DFT results

Within r²SCAN, B2 Ge2 O7 in Cm is found to have a ΔE<sub>f</sub> of -2.1 eV atom⁻¹.